Computed values

At the DFT (PBEsol) level, Li2CuSn2 (space group I41/amd, no. 141) shows a smallest principal value of the phonon-limited resistivity tensor at 300 K of 10.75 uOhm cm, a resistivity anisotropy ρ_max/ρ_min of 1.18, a resistivity due to phonon scattering at 77 K, calculated with Ziman's formula of 1.77 uOhm cm, a temperature coefficient of the phonon-limited resistivity at 300 K of 0.369 % per K, an electron momentum relaxation time at 300 K (Drude model) of 15.8 fs and a ħω_p (PBEsol) of 5.22 eV.

At the r2SCAN meta-GGA level, TiCoBi (space group F-43m, no. 216) shows a hole effective mass mh* harmonically averaged over directions of 0.621 m₀.

At the DFT (PBE) level, LiCa4GaAs4 (space group Cm, no. 8) shows a GH of 26.24 GPa and a VRH Young's modulus of 65.23 GPa.

According to DFT (PBE), InGa2AlP4 (space group Cm) has a mean distance between the phosphorus site and the 4 closest atoms of 2.435 Å.

At the MACE-MPA-0 (machine-learned potential) level, WGeC2 (space group R3m, no. 160) shows a lowest Γ-point phonon frequency excluding acoustic modes (imaginary reported as negative) of 110.2 cm⁻¹.

At the HSE06 hybrid DFT level, antifluorite lithia (+2% biaxial strain in the (001) plane) shows a calculated minimum vertical band gap of 6.797 eV.

According to PET-OMAD, quasi-harmonic to first order, on a structure that the potential relaxed and DFT didn't, CaZn (space group Pm-3m, no. 221) has a MLIP-predicted CLTE at T = 300 K, averaged over the three axes of 20.2 ppm/°C, a Grüneisen parameter γ at 300 K (MLIP) of 1.31, a (∂P/∂T)_V at 300 K from a machine-learned interatomic potential of 2.22 MPa/K, a linear thermal expansion coefficient along the a axis at 300 K from a machine-learning potential of 20.2 ppm/°C, a coefficient of thermal expansion in the b direction at 300 K calculated with a machine learning interatomic potential of 20.2 ppm/°C and a MLIP-predicted c-axis CTE at 300 K of 20.2 ppm/°C.

At the linear response in PBEsol level, TiCuH (space group P4/mmm, no. 123) shows an electron-phonon coupling constant of 0.37.